Calculations on DyOsB₂ (Pnma) with r2SCAN yield a resistivity at 300 K (a) of 130 μΩ cm, a resistivity at 300 K (b) of 170 μΩ cm and a resistivity at 300 K (c) of 220 μΩ cm.